| formula | symmetry | functional | result |
|---|---|---|---|
| Sn4Cu4Hf3 | I-42m, #121 | DFT-r2SCAN | energy above the convex hull 4 meV/atom; cohesion energy 4.57 eV/atom; density of states at the Fermi level 0.04 per eV per atom; bare electronic specific heat coefficient γ 0.9 mJ/(mol K²); theoretical density 9.18 g/cm3; DFT+SOC formation energy -0.234 eV/atom |
| In5PtSr | P4/mmm, #123 | DFT-r2SCAN | energy above the convex hull 43 meV/atom; cohesion energy 3.28 eV/atom; density of states at the Fermi level 0.33 per eV per atom; bare electronic specific heat coefficient γ 5.46 mJ/(mol K²); theoretical density 8.18 g/cm3; DFT+SOC formation energy -0.491 eV/atom |
| Pd8Fe3 | C2/m, #12 | DFT-r2SCAN | energy above the convex hull 7 meV/atom; cohesion energy 4.41 eV/atom; density of states at the Fermi level 0.49 per eV per atom; bare electronic specific heat coefficient γ 12.5 mJ/(mol K²); theoretical density 10.73 g/cm3 |
| Ni4CaSbP2 | P4/mmm, #123 | DFT-r2SCAN | energy above the convex hull 121 meV/atom; cohesion energy 4.34 eV/atom; density of states at the Fermi level 0.65 per eV per atom; bare electronic specific heat coefficient γ 12.32 mJ/(mol K²); theoretical density 6.41 g/cm3; DFT+SOC formation energy -0.589 eV/atom |